Si3Br7 (space group P-1) | r²SCAN+D4 | net moment per formula unit: 0.00 μB
CoNiCuAl (space group F-43m) | r2SCAN meta-GGA (remark: not the ground state) | total magnetic moment: 1.93 μB per formula unit
Fe3Zn3As4 (space group Pmc21) | r²SCAN+rVV10 | net magnetic moment: 0.00 μB/formula unit
KHg(CN)3 (space group Cmcm) | r²SCAN+rVV10 | total spin moment per formula unit: 0.00 μB